| Crystal | Method | Remark | Result |
|---|---|---|---|
| La2SiO5(010) covered by InGaSb2(100) [zincblende (110)] | r2SCAN+rVV10 | - | work of interfacial separation 0.763 J/m2; minimum interfacial distance 2.18 Å; interface dipole Δ 1.39 eV |
| I-42d CuInS2(101) on P21/c PrCuS2(001) | r2SCAN+rVV10 | - | work of interfacial separation 0.89 J/m2; minimum interfacial distance 2.32 Å; interface dipole Δ 0.01 eV |
| YbIn(110) covered by TiIr3(110) | r2SCAN+rVV10 | - | work of interfacial separation 4.03 J/m2; minimum interfacial distance 2.71 Å; work function of TiIr3 minus that of YbIn 1.11 eV |
| Gd2Sn2O7(110) covered by YPt2(110) | r2SCAN+rVV10 | this method failed a lab check: work of separation | work of interfacial separation 2.54 J/m2 |
| monoclinic Al2O3(100) covered by CoB(210) | r2SCAN+rVV10 | this method failed a lab check: work of separation | work of interfacial separation 0.746 J/m2 |
| Cu(100) covered by NdSe(100), fit 4 | r2SCAN+rVV10 | - | work of interfacial separation 1.75 J/m2; minimum interfacial distance 2.68 Å; work function of NdSe minus that of Cu -1.69 eV |
| Be(0001) covered by Li(111) | r2SCAN+rVV10 | - | work of interfacial separation 2.03 J/m2; minimum interfacial distance 2.21 Å; work function of Li minus that of Be -2.50 eV |
| GaP(110) covered by ZnSnP2(110) | r2SCAN+rVV10 | - | work of separation (WoS) 2.00 J/m2; minimum distance across the interface 2.33 Å; interface dipole Δ -0.05 eV |
| cubic CuI(100) covered by CuAlTe2(001), fit 2 | r2SCAN+rVV10 | - | work of interfacial separation 1.21 J/m2; minimum interfacial distance 2.51 Å; interface dipole Δ -0.146 eV |
| IrGe(001) covered by Sn(101) | r2SCAN+rVV10 | - | work of interfacial separation 1.96 J/m2; minimum interfacial distance 2.62 Å; work function of Sn minus that of IrGe -0.672 eV |
| Fd-3m MgSc2S4(100) on Fd-3m MgIn2S4(100) | r2SCAN+rVV10 | - | work of interfacial separation 2.25 J/m2; minimum interfacial distance 2.44 Å; interface dipole Δ 0.304 eV |
| BaNb4O6(100) covered by Pt3Ge(211) | r2SCAN+rVV10 | - | work of interfacial separation 3.35 J/m2; minimum interfacial distance 2.51 Å; work function of Pt3Ge minus that of BaNb4O6 1.91 eV |